DFT results

hybrid DFT (HSE06) predicts that CaMg2I6 (space group C2/m) has a calculated electronic band gap of 4.47 eV.

DFT (PBEsol) predicts that gamma-CuTi (space group P4/nmm, No. 129) (shear strain of +3% between the [100] and [001] directions) has a wavenumber of the lowest-lying optical phonon at the Brillouin zone centre (negative if imaginary) of 176.3 cm⁻¹.

DFT (r2SCAN) gives Y6AsP3S2 (space group C2/m) a volume of 22.6 Å3/atom.

r2SCAN+rVV10 gives tetragonal ZnCN2 (110) with a cubic Co2MnSi (110) overlayer a shortest distance across the interface of 2.07 angstrom and an interface dipole potential of -0.502 eV.

r2SCAN+rVV10 gives the 121Sb Mössbauer resonance in monoclinic Gd2K2Sb2Se9 (space group C2/m, No. 12) an average isomer shift relative to InSb of -4.87 mm/s.

r2SCAN+rVV10 gives a-Si:H (92.9 at.% Si and 7.1 at.% H, 2.4 g/cc) (remark: a learned potential made the glass; this method failed its lab check; its conductivities tend to be low) an Allen–Feldman thermal conductivity κAF at T = 100 K of 0.436 W m-1 K-1, an Allen–Feldman thermal conductivity κAF at T = 150 K of 0.570 W m-1 K-1, an Allen–Feldman thermal conductivity κAF at T = 200 K of 0.648 W m-1 K-1, an Allen–Feldman thermal conductivity κAF at T = 250 K of 0.695 W m-1 K-1, an Allen–Feldman thermal conductivity κAF at T = 400 K of 0.757 W m-1 K-1 and an Allen–Feldman thermal conductivity κAF at T = 500 K of 0.774 W m-1 K-1.

hybrid DFT (HSE06) gives tetragonal SrSeO4 (space group I41/a, No. 88) a calculated electronic band gap of 5.87 eV.

r2SCAN+rVV10 gives tetragonal CdHgMg2Se4 (space group I-42m, No. 121) an in-plane electron effective mass m*ab of 0.15 m_e and an electron effective mass along the c axis of 0.18 m_e.

r2SCAN and r2SCAN+rVV10 predicts that orthorhombic Ba3SiS5 (space group Pnma, No. 62) has a static k value of 12.4.

DFT (r2SCAN) gives tetragonal Pt3RhLa2Ge4 (space group P-4m2, No. 115) an average Bader charge of La of 1.64 e, an average Bader charge of Rh of -0.55 e, an average Bader charge of Pt of -1.20 e and an average Bader charge of Ge of 0.22 e.

DFT (r2SCAN) gives monoclinic Mo6V2Ti (space group C2/m, No. 12) a hyperbolic bandwidth of 0.00 eV and an interband ε2 averaged over 800–2500 nm of 60.

DFT (r2SCAN) gives monoclinic MoHf5N6 (space group C2/m, No. 12) (remark: metallic, and in good metals electrons carry most of the heat) a bulk-to-shear modulus ratio of 1.92, a longitudinal wave velocity of 6.08 km/s, a shear wave velocity of 3.37 km/s, a Debye velocity of 3.75 km/s, a Debye temperature (ΘD) of 497 K and a minimum lattice contribution to the thermal conductivity of 1.4 W m-1 K-1.

DFT (r2SCAN) predicts that monoclinic ordered Ga0.75Al0.25N (space group Cm, No. 8) (temp. 300 K) has a cubic anharmonic force as a percentage of the harmonic force at classical thermal displacements of 14, a percentage share of four-phonon interactions in the scattering of heat-conducting phonons of 3 and a Wigner coherence term as a percentage of total κL of 0.00.

DFT (r2SCAN) gives the (001) surface of Hg2CdZnS4 (space group I-42m) a specific surface energy of 0.25 J/m².

r2SCAN+rVV10 predicts that amorphous Mg36Al33Si31 oxide (remark: a learned potential made the glass) has a constant-volume specific heat (harmonic approximation, 500 K) of 1.02 kJ/(kg K) and a constant-volume specific heat (harmonic approximation, 600 K) of 1.08 kJ/(kg K).

DFT (r2SCAN) gives trigonal MgCaSrBaSi2O8 (space group P3m1, No. 156) a hole eff. mass (ab plane) of 8.8 m_e and a hole effective mass along c of 2.2 m_e.